| compound | space group | case | functional | remark | result |
|---|---|---|---|---|---|
| hexagonal La2O3 | - | point defect V(La) | HSE06 | - | metastable charge-state transition level (3-/2-) referenced to the VBM 0.98 eV; metastable charge-state transition level (3-/2-) under the CBM 4.33 eV |
| w-AlN | - | C(N)–V(Al) pair | HSE06 | C_N–v_Al(+2) can rearrange into a lower defect; C_N–v_Al(+2) may not be converged; C_N–v_Al can rearrange into a lower defect | metastable charge-state transition level (+/2+) referenced to the VBM 3.36 eV; metastable charge-state transition level (+/2+) under the CBM 2.24 eV |
| β-Si3N4 | - | Al(Si)–Si(N) pair | r2SCAN | - | metastable charge-state transition level (2+/3+) referenced to the VBM -0.29 eV; metastable charge-state transition level (+/2+) referenced to the VBM 1.19 eV; metastable charge-state transition level (0/+) referenced to the VBM 1.22 eV; metastable charge-state transition level (-/0) referenced to the VBM 3.20 eV; metastable charge-state transition level (2-/-) referenced to the VBM 2.88 eV |
| 4H-SiC | - | F(C)–Ti(Si) pair | r2SCAN | - | metastable charge-state transition level (2+/3+) referenced to the VBM 0.58 eV; metastable charge-state transition level (+/2+) referenced to the VBM 0.69 eV |
| quartz (SiO2) | P3221 | N(O)–H(i) pair | r2SCAN | N_O–H_i(-2) is lower with its parts further apart | metastable charge-state transition level (2-/-) referenced to the VBM 5.45 eV |
| monoclinic HfO2 | P21/c | S(O)–S(O) pair | r2SCAN | S_O–S_O(+6) may not be converged; the host may rearrange around S_O–S_O(+6); a level of S_O–S_O may be missing | metastable charge-state transition level (6+/7+) referenced to the VBM -0.55 eV; metastable charge-state transition level (5+/6+) referenced to the VBM 0.88 eV |
| hafnium zirconium oxide HfZrO4 | Pc | La(Hf)–Y(Hf) pair, ordered alloy | r2SCAN | - | metastable charge-state transition level (-/0) referenced to the VBM 0.40 eV; metastable charge-state transition level (2-/-) referenced to the VBM 0.32 eV |
| wurtzite GaN | P63mc | F(N)–Mn(Ga) pair | HSE06 | - | metastable charge-state transition level (-/0) referenced to the VBM 2.91 eV; metastable charge-state transition level (-/0) under the CBM 0.29 eV |
| alpha-Al2O3 | - | N(O)–Si(Al) pair | HSE06 | - | metastable charge-state transition level (-/0) referenced to the VBM 7.76 eV; metastable charge-state transition level (-/0) under the CBM 0.35 eV; metastable charge-state transition level (2-/-) referenced to the VBM 6.81 eV; metastable charge-state transition level (2-/-) under the CBM 1.30 eV |
| alpha-quartz GeO2 | - | F(O)–Si(Ge) pair | HSE06 | - | metastable charge-state transition level (0/+) referenced to the VBM 4.63 eV; metastable charge-state transition level (0/+) under the CBM 0.83 eV |
| zinc-blende GaAs | F-43m | B(Ga)–O(As) pair | HSE06 | - | metastable charge-state transition level (0/+) referenced to the VBM 0.98 eV; metastable charge-state transition level (0/+) under the CBM 0.37 eV; metastable charge-state transition level (-/0) referenced to the VBM 0.40 eV; metastable charge-state transition level (-/0) under the CBM 0.95 eV; metastable charge-state transition level (2-/-) referenced to the VBM 1.30 eV; metastable charge-state transition level (2-/-) under the CBM 0.05 eV |
| beta-Ga2O3 | C2/m | Ge(Ga)–S(O) pair | HSE06 | - | metastable charge-state transition level (3+/4+) referenced to the VBM 0.01 eV; metastable charge-state transition level (3+/4+) under the CBM 4.17 eV; metastable charge-state transition level (2+/3+) referenced to the VBM 1.69 eV; metastable charge-state transition level (2+/3+) under the CBM 2.50 eV; metastable charge-state transition level (+/2+) referenced to the VBM 0.58 eV; metastable charge-state transition level (+/2+) under the CBM 3.60 eV |